DFT results

Task: estimate the r2SCAN+rVV10 result for Y2SnI2 (R-3m).
Answer: mean electron mass 0.36 m_e

Task: estimate the HSE06 result for trigonal Ti₂PtAl₃ (P3m1, no. 156).
Answer: energy of formation -0.4 eV/atom

Task: estimate the HSE06 result for orthorhombic Mo₃VS₈ (Pmm2, no. 25) (remark: doubtful: it includes the strain energy of another functional's geometry).
Answer: energy of formation -0.9 eV/atom

Q: What does r2SCAN give for tetragonal Sc₂N (I4/m, no. 87)?
A: The bulk modulus is 85 GPa.

Task: estimate the r2SCAN+U result for monoclinic Rb₂UI₂Br₄ (C2/m, no. 12).
Answer: band centre from the valence band top (filled shells, I 5p) -1.14 eV, electrons per atom (filled shells, Br 4p) 5.4 and band centre from the valence band top (filled shells, Br 4p) -1.98 eV

Task: estimate the r2SCAN result for KIrCl2F4 (P42/mcm).
Answer: energy of formation -1.7 eV/atom

Task: estimate the PBEsol result for Zr2VAl3 (R-3m).
Answer: shear modulus 88 GPa and Young's modulus 214 GPa

Q: What does PBEsol give for orthorhombic YZn₃Co₂ (Cmmm, no. 65)?
A: The density of states within about 0.2 eV of the Fermi level is 0.762 states/eV per atom, the spin polarisation near the Fermi level is -30.08 % and the largest spin moment on one atom is 0.977 μB.

Q: What does r2SCAN give for monoclinic La₆Ru₂N (P2₁/c, no. 14)?
A: The electrons per atom (filled shells, N 2p) is 3.9 and the band centre from the Fermi level (filled shells, N 2p) is -3.16 eV.

Q: What does r2SCAN+rVV10 give for monoclinic NaMn₃Cl₈ (C2/m, no. 12)?
A: The free path beyond which half of the heat is carried at 300 K by the Boltzmann equation in r2SCAN is 16.1 nm and the share of the heat-carrying phonons' scattering that is by four-phonon collisions at 300 K by the Boltzmann equation in r2SCAN is 10.7 %.

Task: estimate the r2SCAN result for Cs2SiF6 (Fm-3m).
Answer: computed band gap 8.1 eV

Task: estimate the r2SCAN result for orthorhombic IrS₂ (Pnma, no. 62) (for T = 600 K).
Answer: median free path (heat carriers) 49 nm, median speed (heat carriers) 2.7 km/s and median lifetime (heat carriers) 17 ps